First-principles data

As measured, the interface of GaN with ZrO2 has a valence band offset of 1 eV (GaN's edge is the higher, film, ZrO2 by atomic layer deposition, XPS) and a conduction band offset of 1.2 eV (ZrO2's edge is the higher, film, ZrO2 by atomic layer deposition, XPS).
Q: What does r2SCAN+rVV10 with HSE06 band edges give for hexagonal GaN (10-10) on a cubic ZrO2 (111) substrate?
A: The VBO (GaN relative to ZrO2) is 1.54 eV and the CBO (GaN relative to ZrO2) is -0.255 eV.

Task: estimate the r2SCAN+rVV10 with HSE06 band edges result for t-ZrO2 (100) on a half-Heusler YNiSb (110) substrate.
Answer: VBO (ZrO2 relative to YNiSb) -4.55 eV and CBO (ZrO2 relative to YNiSb) 0.739 eV

Experiment gives the interface of Si with GaSe a valence band offset of 0.74 eV (in size, amorphous Si on cleaved GaSe, photoemission) and a conduction band offset of 0.2 eV (in size, amorphous Si on cleaved GaSe, photoemission).
Q: What does r2SCAN+rVV10 with HSE06 band edges give for GaSe (0001) (P63/mmc) on a cubic Si (111) substrate, fit 2?
A: The VBO (GaSe relative to Si) is -0.512 eV and the CBO (GaSe relative to Si) is 0.166 eV.

Q: What does r2SCAN+rVV10 with HSE06 band edges give for tetragonal CsAgO (101) on a chalcopyrite MgGeP2 (100) substrate?
A: The VBO (CsAgO relative to MgGeP2) is 0.22 eV and the CBO (CsAgO relative to MgGeP2) is 0.87 eV.